Cu5IrZr6(010) (Cmmm, orthorhombic), 13.6 Å film by HSE -> density of states within about 0.2 eV of the Fermi level 0.716 states/eV per atom